tetragonal HfPtO₄ (space group No. 109) by DFT (r2SCAN) => unit-cell volume 282.4 Å³, number of atoms in the cell 24, volume per atom 11.77 Å³
antiperovskite Mg₃NAs (space group No. 221) by DFT-LDA => unit-cell volume 72.01 Å³, number of atoms in the cell 5, volume per atom 14.40 Å³
orthorhombic Ag₆InGe (space group No. 69) by SevenNet-0 (machine-learned potential) => unit cell volume (32 atoms) 600.7 Å³, volume per atom 18.77 Å³
tetragonal Hf₂CN (space group No. 123) by DFT (PBE) => unit cell volume (Z = 1) 48.38 Å³
rhombohedral magnesium orthovanadate (space group No. 166) by DFT (r2SCAN) => volume of the unit cell (hexagonal axes) 426.7 Å³, number of formula units Z 3
monoclinic NbMo₃C₂N₂ (space group No. 6) by BLYP => unit cell volume (8 atoms) 88.11 Å³
PbZnSe2 (space group Cm) by r²SCAN+rVV10 => volume of the conventional unit cell (Z = 2) 228.2 Å³, volume per atom 28.53 Å³
tetragonal lithium hexafluorotitanate (space group No. 136) by DFT (r2SCAN) => cell volume V 189.7 Å³, number of atoms in the cell 18, volume per atom 10.54 Å³